## chalcopyrite beryllium silicon nitride (I-42d), Li substitutional on Be (Li(Be))
DD-RSH-CAM results
acceptor level (0/-1) above E_v: 1.60 eV
acceptor level (0/-1) below E_c: 4.21 eV

## Cl3F (Cmc21), at 4 GPa
DSH results
calculated minimum direct band gap: 5.848 eV

## amorphous Si0.61Al0.39O1.078N0.484
r2SCAN+rVV10 results
remark: a learned potential made the glass
volumetric mass density: 2.835 g/cm^3
elastic modulus: 141.480 GPa
mean coordination of the cations: 4.137
average distance between bonded atoms: 1.737 angstrom
per-atom formation energy: -2.365 eV atom⁻¹

## C16H30N4O2S2 (P-1)
r2SCAN+rVV10 results
energy separation between the two highest valence bands: 0.00 eV

## tetragonal TaAsS (P4/nmm)
r2SCAN results
ΔH_f: -0.31 eV atom⁻¹

## Na2SrV4O12 (P4/nbm)
r2SCAN results
centre wavenumber of the strongest Raman band: 986 1/cm
area % of the strongest Raman peak: 28
Raman efficiency of the strongest peak: 300 ×10⁻⁹ per cm per sr
total Raman scattering efficiency S: 1100 ×10⁻⁹ per cm per sr
Tr(ε_∞)/3: 3.28

## trigonal Ti-Ta-In compound Ti3TaIn2 (P-3m1)
r2SCAN results
Ti 3d PDOS per atom integrated over occupied states: 2.9
barycentre of the filled part of the Ti 3d band referenced to the Fermi energy: -1.27 eV
Ta 5d PDOS per atom integrated over occupied states: 4.2
barycentre of the filled part of the Ta 5d band referenced to the Fermi energy: -1.26 eV
In 5s PDOS per atom integrated over occupied states: 1.1
barycentre of the filled part of the In 5s band referenced to the Fermi energy: -6.20 eV

## orthorhombic PdF4 (palladium tetrafluoride) (Fdd2)
r2SCAN results
remark: signs depend on the cell's orientation
SHG coefficient d31: -24.5 pm/V
SHG coefficient d32: -18.3 pm/V
SHG coefficient d33: 0.88 pm/V